Simulation summary

r2SCAN+rVV10 gives amorphous Si0.74Al0.26O1.87 (remark: a learned potential made the glass; the cells have voids) a density of 2.33 g/cm^3.

DFT-HSE06 gives the strontium lutetium osmium oxide Sr2LuOsO6 [P21/c, no. 14] a density of 7.87 g/cm^3.

DFT-r2SCAN gives orthorhombic Ag2SO4 [Fddd] a density of 5.40 g/cm^3 and a ΔE vs. competing phases of -102 meV atom⁻¹. Measurements on Ag2SO4 (Fddd) find a density of 5.45 g/cm³ (orthorhombic, 302.4 K).

DFT-r2SCAN predicts that delta-MoN [P63mc, no. 186] has a density of 9.09 g/cm^3. In experiments on MoN (hexagonal), the density is 9.18 g/cm³ (theoretical density).

DFT-r2SCAN gives intermetallic Fe7Ni3 [C2/m, no. 12] a density of 8.17 g/cm^3, a ΔE vs. competing phases of 39 meV atom⁻¹, a crystal binding energy relative to isolated atoms of 4.70 eV per atom and an electronic DOS g(EF) of 0.68 per eV per atom.

r2SCAN+rVV10 predicts that AlO(NO3) [P21/c, no. 14] has a density of 2.61 g/cm^3, a ΔE vs. competing phases of 81 meV atom⁻¹ and a crystal binding energy relative to isolated atoms of 4.77 eV per atom.

DFT-r2SCAN predicts that intermetallic SrPd [Pm-3m, no. 221] has a density of 6.34 g/cm^3, a ΔE vs. competing phases of 73 meV atom⁻¹, a crystal binding energy relative to isolated atoms of 3.48 eV per atom and an electronic DOS g(EF) of 0.30 per eV per atom.

r2SCAN+rVV10 gives amorphous In0.6Zn0.33Al0.07O1.335 (remark: a learned potential made the glass) a density of 6.241 g/cm^3, a Young's modulus of 100.682 GPa, a mean cation coordination number of 5.028, an average bond length d_avg of 2.085 angstrom and an energy of formation from the elements of -1.803 eV per atom.

r2SCAN+rVV10 gives amorphous Ge32Se44S24 (remark: a learned potential made the glass) a density of 3.69 g/cm^3.

r2SCAN+rVV10 gives Nb2Pd3Se8 [Pbam] a density of 6.50 g/cm^3, a ΔE vs. competing phases of -37 meV atom⁻¹ and a crystal binding energy relative to isolated atoms of 4.45 eV per atom.

r2SCAN+rVV10 gives Sc2Se3 [P-31m] a density of 4.53 g/cm^3 and a crystal binding energy relative to isolated atoms of 5.24 eV per atom. In experiments on Sc2Se3 (Fddd), the cohesive energy is 4.91 eV per atom (heats of formation). In experiments on Sc2Se3 (Sc2S3 type, orthorhombic, Fddd), the density is 4.55 g/cm³ (298 K).

DFT-HSE06 gives Na2RuZnC6N6 [Fm-3m, no. 225] a density of 2.059 g/cm^3, a mean nearest-neighbor separation of 1.605 angstrom, a cell length a of 10.59 angstrom and a mean bond length between the Na site and its 24 nearest neighbours of 3.791 angstrom.

r2SCAN+rVV10 gives amorphous Ge0.38Te0.62 (remark: a learned potential made the glass) a density of 5.41 g/cm^3.

r2SCAN+rVV10 gives amorphous Ga0.09Te0.1Se0.81 (remark: a learned potential made the glass) a density of 4.520 g/cm^3, a Young's modulus of 14.576 GPa, an average coordination number of 2.277, an average bond length d_avg of 2.429 angstrom and an energy of formation from the elements of -0.057 eV per atom.

DFT-r2SCAN gives Hf2Ta2C3N [P4/mmm, no. 123] a density of 13.83 g/cm^3, a ΔE vs. competing phases of 42 meV atom⁻¹ and an electronic DOS g(EF) of 0.27 per eV per atom.

r2SCAN+rVV10 gives amorphous Sb7S50Te43 (remark: a learned potential made the glass) a density of 4.34 g/cm^3.

r2SCAN+rVV10 gives amorphous Sn0.05Ge0.38Se0.57 (remark: a learned potential made the glass) a density of 4.69 g/cm^3.

DFT-r2SCAN gives the strontium mercury oxide SrHgO2 [R-3m, no. 166] a density of 6.58 g/cm^3, a ΔE vs. competing phases of -162 meV atom⁻¹ and a crystal binding energy relative to isolated atoms of 3.82 eV per atom.

DFT-r2SCAN gives the bismuth cadmium oxide Bi2CdO6 [Pnnm, no. 58] a density of 8.33 g/cm^3, a ΔE vs. competing phases of 45 meV atom⁻¹, a crystal binding energy relative to isolated atoms of 3.50 eV per atom and an electronic DOS g(EF) of 0.10 per eV per atom.

r2SCAN+rVV10 gives amorphous hafnium lanthanum oxynitride (La/(Hf+La) = 0.26, N/(N+O) = 0.41) (remark: a learned potential made the glass) a density of 8.770 g/cm^3, a Young's modulus of 130.492 GPa, a mean cation coordination number of 5.900, an average bond length d_avg of 2.239 angstrom and an energy of formation from the elements of -2.878 eV per atom.

r2SCAN+U gives the rubidium iron oxide Rb2FeO4 [Pnma, no. 62] a density of 3.78 g/cm^3 and a ΔE vs. competing phases of 60 meV atom⁻¹.

r2SCAN+U predicts that the calcium manganese fluoride CaMnF5 [C2/c, no. 15] has a density of 3.11 g/cm^3 and a ΔE vs. competing phases of -3 meV atom⁻¹.

DFT-HSE06 gives Sn2HfGeP4 [Cm, no. 8] a density of 4.830 g/cm^3, a mean nearest-neighbor separation of 2.408 angstrom, a cell length a of 11.10 angstrom, a length of lattice vector b of 7.036 angstrom, a lattice constant c of 6.390 angstrom and a conventional unit cell angle β of 122.4 °.

r2SCAN+rVV10 gives amorphous Hf78Ta22 oxide (remark: a learned potential made the glass) a density of 9.02 g/cm^3.